compound  symmetry  method  result
rhombohedral BaLiB9O15  R-3c  rev-vdW-DF2  cell volume V (hexagonal axes) 1802 Å³; number of atoms in the cell 156; volume per atom 11.55 Å³
orthorhombic Al3B2As5  Imm2  LDA  unit cell volume 371.9 Å³; number of atoms in the cell 20; volume per atom 18.59 Å³
Ti5Se4  I4/m  HSE06  unit cell volume (Z = 2) 319.9 Å³; volume per atom 17.77 Å³
monoclinic Hf4Si3Ge  P2/m  PBE  unit cell volume 144.7 Å³; number of atoms in the cell 8
monoclinic RbGeCl3  P2_1/m  r²SCAN+rVV10  unit-cell volume (10 atoms) 295.6 Å³
PtZn2Al  Pmmn  optB86b-vdW  conventional cell volume 115.5 Å³; number of atoms in the cell 8
rhombohedral GaAlIn2O6  R3  r²SCAN+D3(BJ)  volume of the unit cell (hexagonal axes) 322.4 Å³; number of atoms in the cell 30
tetragonal InAg4Ba2Si3  P-4m2  LDA  unit cell volume 215.4 Å³; number of atoms in the cell 10
orthorhombic CoTiP  Pnma  PET-OMat-S (machine-learned potential)  unit cell volume 146.5 Å³; number of atoms in the cell 12
monoclinic RhSi3As3  Cm  r²SCAN+rVV10  unit cell volume 257.3 Å³; number of formula units Z 2
monoclinic ZrNF  P2_1/c  r2SCAN  unit-cell volume (12 atoms) 152.0 Å³
trigonal WCrCl6  P-31m  r²SCAN+U+rVV10  unit-cell volume (8 atoms) 195.6 Å³; volume per atom 24.45 Å³
CuS  F-43m  PBE  volume of the conventional unit cell (8 atoms) 142.7 Å³
monoclinic SnAl4SrTe8  C2  PBE0  unit cell volume 917.8 Å³; number of atoms in the cell 28
ZrCl4  P2/c  PET-OMat-S+D3(BJ) (machine-learned potential)  unit-cell volume (10 atoms) 276.6 Å³
orthorhombic Mn2CaBr6  Pnnm  r²SCAN+U+rVV10  cell volume V (Z = 2) 506.3 Å³